sodium hexachloropalladate(IV) [R-3] by r2SCAN+rVV10 shifted to the HSE06 gap -> calculated onset above band gap 0.39 eV, onset of direct absorption at 10 per μm 3.04 eV, direct absorption at 589 nm 0.00 per μm, efficiency of an ideal solar cell 0.5 μm thick by direct absorption 5.0 %
Sc4Y2Te9 [P-3c1] by r2SCAN+rVV10 shifted to the HSE06 gap -> calculated onset above band gap 0.17 eV, onset of direct absorption at 10 per μm 2.00 eV, direct absorption at 589 nm 19 per μm, efficiency of an ideal solar cell 0.5 μm thick by direct absorption 28.0 %
CaSn2Se3 [P-3m1] by r2SCAN+rVV10 shifted to the HSE06 gap -> calculated onset above band gap 0.56 eV, onset of direct absorption at 10 per μm 1.98 eV, direct absorption at 589 nm 15 per μm, efficiency of an ideal solar cell 0.5 μm thick by direct absorption 15.2 %
C14H8N2O6U [P-1] by r2SCAN+rVV10 shifted to the HSE06 gap -> calculated onset above band gap 0.14 eV, onset of direct absorption at 10 per μm 3.33 eV, direct absorption at 589 nm 0.00 per μm, efficiency of an ideal solar cell 0.5 μm thick by direct absorption 5.3 %
V4MnCuO12 [C2] by r2SCAN+U shifted to the HSE06 gap -> calculated onset above band gap 0.09 eV, onset of direct absorption at 10 per μm 1.91 eV, direct absorption at 589 nm 0.085 per μm, efficiency of an ideal solar cell 0.5 μm thick by direct absorption 13.0 %
Sc2Cs2TeSe3 [P3m1] by r2SCAN+rVV10 shifted to the HSE06 gap -> calculated onset above band gap 0.96 eV, onset of direct absorption at 10 per μm 2.59 eV, direct absorption at 589 nm 0.0076 per μm, efficiency of an ideal solar cell 0.5 μm thick by direct absorption 8.5 %
NaIrF6 [C2/m] by r2SCAN shifted to the HSE06 gap -> calculated onset above band gap 0.01 eV, onset of direct absorption at 10 per μm 5.15 eV, direct absorption at 589 nm 4.0 per μm, efficiency of an ideal solar cell 0.5 μm thick by direct absorption 8.8 %
C22H24Cl2N2O4 [P-1] by r2SCAN+rVV10 shifted to the HSE06 gap -> calculated onset above band gap 0.74 eV, onset of direct absorption at 10 per μm 3.48 eV, direct absorption at 589 nm 0.00 per μm, efficiency of an ideal solar cell 0.5 μm thick by direct absorption 1.9 %
AgLuEuTe3 [Cmcm] by r2SCAN+rVV10 shifted to the HSE06 gap -> calculated onset above band gap 0.26 eV, onset of direct absorption at 10 per μm 3.25 eV, direct absorption at 589 nm 4.4 per μm, efficiency of an ideal solar cell 0.5 μm thick by direct absorption 25.2 %
α-silver(II) sulfate [C2/c] by r2SCAN shifted to the HSE06 gap -> calculated onset above band gap 0.07 eV, onset of direct absorption at 10 per μm 2.02 eV, efficiency of an ideal solar cell 0.5 μm thick by direct absorption 22.5 %
Pt2PdSrO6 [Cmmm] by r2SCAN shifted to the HSE06 gap -> calculated onset above band gap 0.22 eV, onset of direct absorption at 10 per μm 2.61 eV, direct absorption at 589 nm 2.0 per μm, efficiency of an ideal solar cell 0.5 μm thick by direct absorption 24.0 %
Hf2Ba3Se7 [I4/mmm] by r2SCAN+rVV10 shifted to the HSE06 gap -> calculated onset above band gap 0.41 eV, onset of direct absorption at 10 per μm 2.29 eV, direct absorption at 589 nm 5.5 per μm, efficiency of an ideal solar cell 0.5 μm thick by direct absorption 17.8 %
CdCu2I4 [P-42m] by r2SCAN+rVV10 shifted to the HSE06 gap -> calculated onset above band gap 0.03 eV, onset of direct absorption at 10 per μm 3.54 eV, direct absorption at 589 nm 0.00 per μm, efficiency of an ideal solar cell 0.5 μm thick by direct absorption 12.5 %
HgAl2Te3Se [P1] by r2SCAN+rVV10 shifted to the HSE06 gap -> calculated onset above band gap 0.09 eV, onset of direct absorption at 10 per μm 2.73 eV, direct absorption at 589 nm 1.4 per μm, efficiency of an ideal solar cell 0.5 μm thick by direct absorption 20.1 %
PtFr2H2 [I4/mmm] by r2SCAN+rVV10 shifted to the HSE06 gap -> calculated onset above band gap 0.03 eV, onset of direct absorption at 10 per μm 2.21 eV, direct absorption at 589 nm 4.0 per μm, efficiency of an ideal solar cell 0.5 μm thick by direct absorption 20.8 %
Tl2USe2S2 [Immm] by r2SCAN+rVV10 shifted to the HSE06 gap -> calculated onset above band gap 0.32 eV, onset of direct absorption at 10 per μm 1.07 eV, direct absorption at 589 nm 31 per μm, efficiency of an ideal solar cell 0.5 μm thick by direct absorption 16.7 %
Hf3Ba2S8 [C2/m] by r2SCAN+rVV10 shifted to the HSE06 gap -> calculated onset above band gap 0.19 eV, onset of direct absorption at 10 per μm 3.43 eV, direct absorption at 589 nm 0.00 per μm, efficiency of an ideal solar cell 0.5 μm thick by direct absorption 7.0 %
perovskite SrHfS3 [Pnma] by r2SCAN shifted to the HSE06 gap -> calculated onset above band gap 0.06 eV, onset of direct absorption at 10 per μm 2.68 eV, direct absorption at 589 nm 0.00 per μm, efficiency of an ideal solar cell 0.5 μm thick by direct absorption 14.5 %
RuCaRbCl6 [P312] by r2SCAN+rVV10 shifted to the HSE06 gap -> calculated onset above band gap 0.05 eV, onset of direct absorption at 10 per μm 4.25 eV, direct absorption at 589 nm 0.00 per μm, efficiency of an ideal solar cell 0.5 μm thick by direct absorption 6.0 %
Zr2Gd2O5Se2 [I4/mmm] by r2SCAN shifted to the HSE06 gap -> calculated onset above band gap 0.31 eV, onset of direct absorption at 10 per μm 4.03 eV, direct absorption at 589 nm 0.00 per μm, efficiency of an ideal solar cell 0.5 μm thick by direct absorption 4.8 %
Ag2KRb3Sb2 [Pm] by r2SCAN+rVV10 shifted to the HSE06 gap -> calculated onset above band gap 0.50 eV, onset of direct absorption at 10 per μm 2.43 eV, direct absorption at 589 nm 0.52 per μm, efficiency of an ideal solar cell 0.5 μm thick by direct absorption 16.7 %
MoBiNa2F8 [P2/m] by r2SCAN+U shifted to the HSE06 gap -> calculated onset above band gap 2.04 eV, onset of direct absorption at 10 per μm 5.03 eV, direct absorption at 589 nm 0.00 per μm, efficiency of an ideal solar cell 0.5 μm thick by direct absorption 0.6 %
RaLi4As2 [R-3m] by r2SCAN shifted to the HSE06 gap -> calculated onset above band gap 0.54 eV, onset of direct absorption at 10 per μm 2.00 eV, direct absorption at 589 nm 12 per μm, efficiency of an ideal solar cell 0.5 μm thick by direct absorption 18.8 %
FeNaKO3 [C2/c] by r2SCAN+U shifted to the HSE06 gap -> calculated onset above band gap 0.05 eV, onset of direct absorption at 10 per μm 2.87 eV, direct absorption at 589 nm 0.00 per μm, efficiency of an ideal solar cell 0.5 μm thick by direct absorption 12.6 %
CaSb4Te7 [P-3m1] by r2SCAN+rVV10 shifted to the HSE06 gap -> calculated onset above band gap 0.14 eV, onset of direct absorption at 10 per μm 1.10 eV, direct absorption at 589 nm 73 per μm, efficiency of an ideal solar cell 0.5 μm thick by direct absorption 18.1 %
SrGeSe3 [P2_1/c] by r2SCAN+rVV10 shifted to the HSE06 gap -> calculated onset above band gap 0.30 eV, efficiency of an ideal solar cell 0.5 μm thick by direct absorption 23.2 %
ZnCa2P2 [P2_1/c] by r2SCAN shifted to the HSE06 gap -> calculated onset above band gap 0.41 eV, onset of direct absorption at 10 per μm 2.65 eV, direct absorption at 589 nm 0.19 per μm, efficiency of an ideal solar cell 0.5 μm thick by direct absorption 14.3 %
BiAsO3 [P21/m] by r2SCAN shifted to the HSE06 gap with spin–orbit coupling -> calculated onset above band gap 1.11 eV, onset of direct absorption at 10 per μm 3.74 eV, direct absorption at 589 nm 0.00 per μm, efficiency of an ideal solar cell 0.5 μm thick by direct absorption 1.0 %
ScNiTeO6 [P4_2nm] by r2SCAN+U shifted to the HSE06 gap -> calculated onset above band gap 0.09 eV, onset of direct absorption at 10 per μm 2.23 eV, direct absorption at 589 nm 3.1 per μm, efficiency of an ideal solar cell 0.5 μm thick by direct absorption 22.8 %
Bi3SbSe3 [P2_1/m] by r2SCAN+rVV10 shifted to the HSE06 gap -> calculated onset above band gap 0.18 eV, onset of direct absorption at 10 per μm 1.00 eV, direct absorption at 589 nm 93 per μm, efficiency of an ideal solar cell 0.5 μm thick by direct absorption 20.2 %
U3LiNa3Se8 [R-3m] by r2SCAN+rVV10 shifted to the HSE06 gap -> calculated onset above band gap 0.02 eV, onset of direct absorption at 10 per μm 2.24 eV, direct absorption at 589 nm 0.00 per μm, efficiency of an ideal solar cell 0.5 μm thick by direct absorption 18.2 %